Computed values

Formula; Space group; System; Functional; Remark; Result
α-quartz-type BAsO₄; -; C dopant on an O site, Wyckoff position 6c at (0.13, 0.72, 0.29); r2SCAN with HSE06 band edges; further charges may be stable; "zero-phonon transition energy for electron capture by the q = +2 defect 3.65 eV; reorganisation energy λ for electron capture by a centre of charge +2 2.15 eV; E_em (radiative e⁻ capture, initial charge +2) 1.49 eV; luminescence band width at 300 K for capture of an electron by the defect with charge +2 0.89 eV"
ordered Cd₀.₅Zn₀.₅Te; #122; Te monovacancy; r2SCAN+rVV10 with HSE06 band edges; -; "zero-phonon line for hole capture in charge state +1 1.08 eV; classical barrier height E_b for nonradiative h⁺ capture at q = +1 0.01 eV"
ZnTa₂O₆; #136; O monovacancy, 4f site at (0.31, 0.31, 0); r2SCAN with HSE06 band edges; further charges may be stable; "zero-phonon line for hole capture in charge state 0 2.95 eV; structural relaxation energy after a defect of charge 0 captures a hole 1.52 eV; average vibrational quantum for hole capture by a center of charge 0 39 meV; lower bound on the Huang–Rhys factor S for hole capture in charge state 0 39.1; classical barrier height E_b for nonradiative h⁺ capture at q = 0 0.34 eV; PL peak position for radiative hole capture by the 0 charge state 1.43 eV"
tetragonal LaOF; P4/nmm; Cl on O's site; r2SCAN with HSE06 band edges; -; "zero-phonon line for hole capture in charge state 0 5.26 eV; structural relaxation energy after a defect of charge 0 captures a hole 0.97 eV; average vibrational quantum for hole capture by a center of charge 0 46 meV; lower bound on the Huang–Rhys factor S for hole capture in charge state 0 21.0; PL peak position for radiative hole capture by the 0 charge state 4.30 eV"
MgMoO₄·H₂O; #2; H monovacancy, atomic position 2i: 0.42, 0.91, 0.81; r2SCAN with HSE06 band edges; -; "zero-phonon transition energy for electron capture by the q = 0 defect 3.41 eV; reorganisation energy λ for electron capture by a centre of charge 0 2.14 eV; avg. phonon energy (e⁻ capture at q = 0) 69 meV; classical ΔE_b for nonradiative electron capture at charge 0 0.19 eV; E_em (radiative e⁻ capture, initial charge 0) 1.28 eV; luminescence band width at 300 K for capture of an electron by the defect with charge 0 0.97 eV"
Ge(SeO3)2; Pa-3; interstitial O; r2SCAN with HSE06 band edges; -; "zero-phonon line for hole capture in charge state -2 3.47 eV; structural relaxation energy after a defect of charge -2 captures a hole 1.24 eV; average vibrational quantum for hole capture by a center of charge -2 40 meV; lower bound on the Huang–Rhys factor S for hole capture in charge state -2 31.4; classical barrier height E_b for nonradiative h⁺ capture at q = -2 1.00 eV; PL peak position for radiative hole capture by the -2 charge state 2.23 eV"
AgP15; P-1; Se on P's site, site 2i at 0.37 0.55 0.63; r2SCAN+rVV10 with HSE06 band edges; -; "zero-phonon line for hole capture in charge state 0 1.11 eV; structural relaxation energy after a defect of charge 0 captures a hole 0.49 eV; average vibrational quantum for hole capture by a center of charge 0 17 meV; lower bound on the Huang–Rhys factor S for hole capture in charge state 0 28.6; classical barrier height E_b for nonradiative h⁺ capture at q = 0 0.19 eV; PL peak position for radiative hole capture by the 0 charge state 0.62 eV"
2H-WS₂; -; W interstitial; HSE06; -; "zero-phonon transition energy for electron capture by the q = +2 defect 0.83 eV; avg. phonon energy (e⁻ capture at q = +2) 29 meV"